Simulation summary

PtNiNb (space group C2/c, no. 15) / DFT-r2SCAN / shortest distance from Pt to its first shell of neighbours: 2.706 Å / longest distance from Pt to its first shell of neighbours: 2.765 Å